Calculated properties

Crystal & Space group & Method & Remark & Result \\
\hline
ZnBe$_{3}$Te$_{4}$ & I-42m, tetragonal & r²SCAN & - & unit cell volume (Z = 2) 384.3 Å³; volume per atom 24.02 Å³ \\
NaGaSb$_{2}$ & P4$_{2}$/mnm, tetragonal & r2SCAN+rVV10 & - & unit cell volume (Z = 4) 490.7 Å³; volume per atom 30.67 Å³ \\
Au$_{2}$SnF$_{8}$ & C2/m, monoclinic & r²SCAN & - & unit cell volume 350.5 Å³; number of formula units Z 2; volume per atom 15.93 Å³ \\
In$_{7}$Ge$_{3}$ & I-4m2, tetragonal & r²SCAN & - & unit cell volume 563.8 Å³; number of atoms in the cell 20 \\
Zr$_{4}$C$_{2}$NO & P-1, triclinic & r²SCAN & - & unit cell volume (Z = 2) 201.3 Å³ \\
BNO4 & I-4 & WC & - & unit cell volume 96.48 Å³; number of atoms in the cell 12; volume per atom 8.040 Å³ \\
V$_{5}$Ir & Cmmm, orthorhombic & PET-OMat-S (machine-learned potential) & - & unit cell volume 161.7 Å³; number of atoms in the cell 12 \\
Heusler LaAu$_{2}$In & Fm-3m, cubic & PBE & - & unit cell volume 381.0 Å³; number of atoms in the cell 16; volume per atom 23.81 Å³ \\
BiIn$_{3}$Se$_{6}$ & Pm, monoclinic & r2SCAN+D3(BJ)+SOC & - & unit cell volume 269.5 Å³; number of atoms in the cell 10; volume per atom 26.95 Å³ \\
HfV$_{4}$CN$_{4}$ & R3m, rhombohedral & MACE-MPA-0 (machine-learned potential) & - & unit cell volume (hexagonal axes, Z = 3) 282.3 Å³; volume per atom 9.409 Å³ \\
NaCa$_{3}$IrO$_{6}$ & R-3c, rhombohedral & r²SCAN & - & unit cell volume (hexagonal axes, Z = 6) 821.0 Å³ \\
Mn$_{5}$Ge & P-3m1, trigonal & LDA & doubtful & unit cell volume 63.77 Å³; number of formula units Z 1 \\
Sn$_{3}$CdO$_{4}$ & C2/m, monoclinic & vdW-DF-C09 & - & unit cell volume 515.7 Å³; number of formula units Z 4; volume per atom 16.11 Å³ \\
MgYPd$_{4}$Sn$_{2}$ & C2/m, monoclinic & SevenNet-0 (machine-learned potential) & - & unit cell volume (Z = 2) 296.8 Å³; volume per atom 18.55 Å³ \\
GdAsS & Pnma, orthorhombic & r²SCAN & - & unit cell volume 256.3 Å³; number of formula units Z 4; volume per atom 21.36 Å³ \\
YSb$_{3}$O$_{9}$ & P2$_{1}$/m, monoclinic & r²SCAN & - & unit cell volume (Z = 2) 317.7 Å³ \\
CaCdZnSe3 & P3m1 & PBEsol & - & unit cell volume 168.3 Å³; number of atoms in the cell 6 \\
TiMoAl2 & P4/mmm & r²SCAN & - & unit cell volume 61.52 Å³; number of atoms in the cell 4 \\
cubic double perovskite Ba$_{2}$YbTaO$_{6}$ & - & r²SCAN & - & unit cell volume (Z = 4) 592.4 Å³ \\
Zr$_{2}$SiN$_{4}$ & I4$_{1}$/amd, tetragonal & r²SCAN & - & unit cell volume 1327 Å³; number of atoms in the cell 112 \\
NbTeSe & Cm, monoclinic & r2SCAN+D3(BJ) & - & unit cell volume 446.3 Å³; number of formula units Z 6 \\
InSbSeS$_{2}$ & R-3m, rhombohedral & optB86b-vdW & - & unit cell volume (hexagonal axes) 734.1 Å³; number of formula units Z 6; volume per atom 24.47 Å³ \\
Mg3Zn3GeSe8 & C2/m & SevenNet-0 (machine-learned potential) & - & unit cell volume (Z = 2) 638.1 Å³; volume per atom 21.27 Å³ \\
RbLiHgTe$_{2}$ & I-4m2, tetragonal & AM05 & - & unit cell volume 318.8 Å³; number of formula units Z 2 \\
Hf$_{2}$Co & I4/mcm, tetragonal & MACE-MPA-0 (machine-learned potential) & - & unit cell volume (12 atoms) 213.4 Å³; volume per atom 17.78 Å³ \\
NaBi & P6$_{3}$/mmc, hexagonal & PET-MAD-S 1.6 (machine-learned potential) & - & unit cell volume (Z = 2) 121.6 Å³ \\
TiZrSnC & P6$_{3}$mc, hexagonal & PBEsol & - & unit cell volume (Z = 2) 128.6 Å³; volume per atom 16.07 Å³ \\
NbW$_{3}$Se$_{5}$Te$_{3}$ & P3m1, trigonal & rVV10 & - & unit cell volume 283.5 Å³; number of formula units Z 1 \\
GeZrO$_{4}$ & P2$_{1}$/m, monoclinic & LDA & - & unit cell volume (12 atoms) 129.2 Å³; volume per atom 10.76 Å³ \\
NaLi4NBr2 & R-3m & MACE-MPA-0 (machine-learned potential) & - & unit cell volume (hexagonal axes) 400.0 Å³; number of formula units Z 3 \\
Sr$_{2}$FeNiO$_{6}$ & P4/mmm, tetragonal & PBE & - & unit cell volume 113.3 Å³; number of formula units Z 1 \\
P2Br3Cl4 & R3 & r2SCAN+D4 & - & unit cell volume (hexagonal axes, 54 atoms) 1724 Å³ \\